Calculated properties

Formula & Symmetry & System & Method & Result \\
\hline
Nb3B2 & P4/mbm & element: Nb & r²SCAN, harmonic, at constant volume & harmonic heat capacity C$_V$ at 298 K (r2SCAN) 97.5 J/(mol K) \\
V$_3$N$_2$ & R$\bar{3}$c & - & DFT-r2SCAN & energy above the ground-state hull 47 meV/atom; cohesive energy 5.87 eV/atom; density of states at the Fermi level 0.70 per eV per atom; band value of the electronic specific heat coefficient 8.20 mJ/(mol K²); density ρ 6.18 g/cm³ \\